Within r²SCAN, CoNi$_{3}$Si$_{4}$ in Pmc2$_{1}$, orthorhombic is found to have a cell length a of 6.495 angstrom, a unit-cell edge length b of 5.658 angstrom, a cell parameter along the c axis of 5.133 angstrom, a calculated density of 6.114 g/cc, an average nearest-neighbor distance of 2.258 angstrom and a minimum interatomic distance of 2.240 angstrom.